Calculated properties

HfTeH2 (R3m) was studied in GGA-PBEsol, where its volume of the unit cell (hexagonal axes, 12 atoms) equals 159.7 Å³.

La3CoO (P-3m1) was studied in r²SCAN, where its volume of the conventional unit cell (10 atoms) equals 262.2 Å³.